Computed values

monoclinic C13H13N3OS (No. 4) by r2SCAN+rVV10 → atomic volume 9.2 Å³/atom
triclinic TlYNbO2 (No. 1) by r2SCAN → atomic volume 18.1 Å³/atom
orthorhombic ErNi5Si3 (No. 62) by r2SCAN → atomic volume 12.7 Å³/atom
Hf6C5 (C2/m) by r2SCAN → atomic volume 13.7 Å³/atom